With r²SCAN, we obtain for SnAgNb₄C₂ [P-6m2, #187] a volume of the unit cell of 124.3 Å³ and a number of formula units Z of 1.
With r²SCAN, we obtain for AlGa₃N₄ [I-42m, #121] a volume of the unit cell of 178.1 Å³ and a number of formula units Z of 2.